Calculated properties

When a (01-15)-oriented Hf2Ru3Sb2 surface (R3m, #160) (terminated by Ru over Hf and Ru) is calculated with r2SCAN, the vacuum work function is 4.0 eV.
We ran r2SCAN on a (114)-oriented TcNi surface (I41/amd, #141) (no spin) and found that its vacuum work function is 4.5 eV.
We ran r2SCAN on a (001)-oriented Ti3Ta3Si4 surface (Amm2, #38) (terminated by half a layer of Si over Ti) and found that its vacuum work function is 4.3 eV.
We ran r2SCAN on a (001)-oriented NbRh2Cu surface (P4/mmm, #123) (terminated by NbCu over 2 Rh) and found that its vacuum work function is 4.2 eV.